Calculated properties

an estimate of Eu²⁺'s light (r2SCAN+U ΔSCF and a learned potential's force constants) gives K4NaAlS4 (I-4) an estimated Stokes shift of the Eu²⁺ emission of 0.69 eV and an estimated FWHM of the Eu²⁺ emission band at 300 K of 323 meV.
an estimate of the light of Eu²⁺ (r2SCAN+U ΔSCF and a learned potential's force constants for a structure that it relaxed and DFT didn't) gives KYSiS4 (P21) an estimated Stokes shift of the Eu²⁺ emission of 0.23 eV and an estimated FWHM of the Eu²⁺ emission band at 300 K of 187 meV.
r2SCAN+U ΔSCF estimate (by force constants at a structure that a learned potential relaxed and DFT didn't) predicts that NaLi3Se2 (P-4m2) has an estimated Stokes shift of the Eu²⁺ emission of 0.24 eV and an estimated FWHM of the Eu²⁺ emission band at 300 K of 190 meV.